| formula | system | method | remark | result |
|---|---|---|---|---|
| tetragonal CuAlSe<sub>2</sub>(110) with a cubic Fe(110) overlayer | - | r²SCAN+rVV10 with HSE06 band edges | this method failed a lab check: a barrier's change between two metals on one substrate | E<sub>c</sub> − E<sub>F</sub> at the interface 0.798 eV; E<sub>F</sub> − E<sub>v</sub> at the interface 1.51 eV |
| Fm-3m Ag(111) on I4/mmm Sr4As2O(101), fit 3 | - | r²SCAN+rVV10 with HSE06 band edges | this method failed a lab check: a barrier's change between two metals on one substrate | E<sub>c</sub> − E<sub>F</sub> at the interface 0.814 eV; E<sub>F</sub> − E<sub>v</sub> at the interface 0.934 eV |
| tetragonal CuBSe<sub>2</sub>(110) with a tetragonal Hf<sub>3</sub>Ge<sub>2</sub>(110) overlayer | - | r²SCAN+rVV10 with HSE06 band edges | this method failed a lab check: a barrier's change between two metals on one substrate | E<sub>c</sub> − E<sub>F</sub> at the interface 1.62 eV; E<sub>F</sub> − E<sub>v</sub> at the interface 0.72 eV |
| P-6m2 WC(10-10) on F-43m BeSe(110) | - | r²SCAN+rVV10 with HSE06 band edges | this method failed a lab check: a barrier's change between two metals on one substrate | E<sub>c</sub> − E<sub>F</sub> at the interface 1.03 eV; E<sub>F</sub> − E<sub>v</sub> at the interface 2.31 eV |
| Ni2Ge on c-BN(001) | - | r²SCAN with HSE06 band edges | this method failed its lab check | E<sub>c</sub> − E<sub>F</sub> at the interface 3.29 eV; E<sub>F</sub> − E<sub>v</sub> at the interface 2.49 eV |
| amorphous Ga0.9Zn0.1O1.45 on InGaAs2 | - | r²SCAN with hybrid band edges | a learned potential made the glass; this method failed its lab check | CBO (insulator minus the semiconductor) 0.676 eV; VBO (barrier for holes from the semiconductor into the insulator) 3.341 eV |
| tetragonal AgAuF<sub>4</sub>(101) with a hexagonal C(0001) overlayer | - | r²SCAN+rVV10 with HSE06 band edges | this method failed a lab check: a barrier's change between two metals on one substrate | E<sub>c</sub> − E<sub>F</sub> at the interface 0.443 eV; E<sub>F</sub> − E<sub>v</sub> at the interface 1.86 eV |
| tetragonal AlInAs<sub>2</sub>(100) [zincblende (110)] with a tetragonal Ni<sub>3</sub>P(100) overlayer | - | r²SCAN+rVV10 with HSE06 band edges | this method failed a lab check: a barrier's change between two metals on one substrate | E<sub>c</sub> − E<sub>F</sub> at the interface 0.59 eV; E<sub>F</sub> − E<sub>v</sub> at the interface 0.80 eV |
| Rh(001) on lithium metasilicate-type Li<sub>2</sub>SiO<sub>3</sub>(100) | - | r²SCAN+rVV10 with HSE06 band edges | - | E<sub>c</sub> − E<sub>F</sub> at the interface 3.22 eV |
| ZrNi deposited on diamond(111) | - | r²SCAN with HSE06 band edges | this method failed its lab check | E<sub>c</sub> − E<sub>F</sub> at the interface 3.97 eV; E<sub>F</sub> − E<sub>v</sub> at the interface 1.33 eV |
| Er<sub>3</sub>Si<sub>5</sub> deposited on In<sub>2</sub>AsP(001) | - | r²SCAN with HSE06 band edges | this method failed a lab check: a barrier's change between two contacts on one III–V crystal; this method failed a lab check: a barrier's change between two nitrides or other such compounds on Si or Ge; 4f levels left out | E<sub>c</sub> − E<sub>F</sub> at the interface -0.15 eV; E<sub>F</sub> − E<sub>v</sub> at the interface 0.90 eV |
| ZrPt<sub>3</sub> deposited on InGaAs<sub>2</sub>(001) | - | r²SCAN with HSE06 band edges | this method failed its lab check | E<sub>c</sub> − E<sub>F</sub> at the interface 0.04 eV; E<sub>F</sub> − E<sub>v</sub> at the interface 0.48 eV |
| GaAs–Hf<sub>0.6</sub>Si<sub>0.4</sub>O<sub>2</sub> interface | - | r²SCAN with hybrid band edges | a learned potential made the glass; this method failed its lab check | CBO (insulator minus the semiconductor) 2.735 eV; VBO (barrier for holes from the semiconductor into the insulator) 3.408 eV |
| cubic MgAl<sub>2</sub>O<sub>4</sub>(110) with a CsCl-type PrMg(110) overlayer | - | r²SCAN+rVV10 with HSE06 band edges | this method failed a lab check: a barrier's change between two metals on one substrate; 4f levels left out | E<sub>c</sub> − E<sub>F</sub> at the interface 2.47 eV; E<sub>F</sub> − E<sub>v</sub> at the interface 4.80 eV |
| α-FeSi<sub>2</sub> deposited on Si(110), with S segregated at the interface | - | r²SCAN with HSE06 band edges | this method failed its lab check | E<sub>c</sub> − E<sub>F</sub> at the interface 0.25 eV; E<sub>F</sub> − E<sub>v</sub> at the interface 0.87 eV |
| Sn in place of Si at the interface of C49-TiSi2(131) on Si(111) | 1.3×10¹⁴ per cm² | r2SCAN | a nearly equal site gives another shift; an idealized interface; this method failed its lab check | electron Schottky barrier height 0.52 eV; Schottky barrier height for holes 0.26 eV |
| P4/mmm MnPt(001) on Fd-3m Si(100) | - | r²SCAN+rVV10 with HSE06 band edges | this method failed a lab check: a barrier's change between two metals on one substrate | E<sub>c</sub> − E<sub>F</sub> at the interface 0.63 eV; E<sub>F</sub> − E<sub>v</sub> at the interface 0.49 eV |
| TiSb deposited on Si(111) | - | r²SCAN with HSE06 band edges | this method failed its lab check | E<sub>c</sub> − E<sub>F</sub> at the interface 0.13 eV; E<sub>F</sub> − E<sub>v</sub> at the interface 0.99 eV |
| 4H-SiC–Ga<sub>2</sub>Sn<sub>2</sub>O<sub>7</sub> interface | - | r²SCAN with hybrid band edges | a learned potential made the glass; this method failed a lab check: barrier for electrons | CBO (insulator minus the semiconductor) -1.853 eV |
| orthorhombic CaTiO<sub>3</sub>(100) with a rutile-type RuO<sub>2</sub>(100) overlayer, coincidence cell 2 | - | r²SCAN+rVV10 with HSE06 band edges | this method failed a lab check: a barrier's change between two metals on one substrate | E<sub>c</sub> − E<sub>F</sub> at the interface 1.14 eV; E<sub>F</sub> − E<sub>v</sub> at the interface 2.79 eV |
| TiSi2 on InAs(001) | - | r²SCAN with HSE06 band edges | this method failed a lab check: a barrier's change between two contacts on one III–V crystal; this method failed a lab check: a barrier's change between two nitrides or other such compounds on Si or Ge | E<sub>c</sub> − E<sub>F</sub> at the interface -0.47 eV; E<sub>F</sub> − E<sub>v</sub> at the interface 0.72 eV |
| cubic SrTiO<sub>3</sub>(100) with a full-Heusler Co<sub>2</sub>FeAl(100) overlayer, coincidence cell 2 | - | r²SCAN+rVV10 with HSE06 band edges | this method failed a lab check: a barrier's change between two metals on one substrate | E<sub>c</sub> − E<sub>F</sub> at the interface 0.648 eV; E<sub>F</sub> − E<sub>v</sub> at the interface 2.69 eV |
| Lu deposited on InAlAs<sub>2</sub>(110) | - | r²SCAN with HSE06 band edges | this method failed a lab check: a barrier's change between two contacts on one III–V crystal; this method failed a lab check: a barrier's change between two nitrides or other such compounds on Si or Ge | E<sub>c</sub> − E<sub>F</sub> at the interface 0.292 eV; E<sub>F</sub> − E<sub>v</sub> at the interface 1.07 eV |
| GaSb–Y<sub>0.8</sub>Zr<sub>0.2</sub>O<sub>1.6</sub> interface | - | r²SCAN with hybrid band edges | a learned potential made the glass; this method failed its lab check | CBO (insulator minus the semiconductor) 1.98 eV; VBO (barrier for holes from the semiconductor into the insulator) 3.11 eV |